Simulation summary

formula & space group & functional & result \\
\hline
Fe1 N2 Nb1 & P6$_3$/mmc, #194 & DFT (r2SCAN) & largest local moment 3.43 μ_B; saturation magnetization 0.00 T; abs((N_↑ − N_↓)/(N_↑ + N_↓)) at E$_F$ 0.0 %; energy of the lowest non-ferromagnetic order relative to the ferromagnetic state -107 meV per magnetic atom \\
Cl4 Co3 O1 & I2$_1$2$_1$2$_1$, #24 & r²SCAN+U & largest local moment 2.47 μ_B; saturation magnetization 0.00 T; energy of the lowest non-ferromagnetic order relative to the ferromagnetic state -41 meV per magnetic atom \\
As1 Mn1 Pd1 & P$\bar{6}$2m, #189 & DFT (PBE) & largest local moment 3.70 μ_B; saturation magnetization 0.00 T; abs((N_↑ − N_↓)/(N_↑ + N_↓)) at E$_F$ 0.0 %; energy of the lowest non-ferromagnetic order relative to the ferromagnetic state -6 meV per magnetic atom \\
O4 Ti1 V2 & Fd$\bar{3}$m, #227 & r²SCAN+U & largest local moment 2.13 μ_B; saturation magnetization 0.00 T; energy of the lowest non-ferromagnetic order relative to the ferromagnetic state -210 meV per magnetic atom \\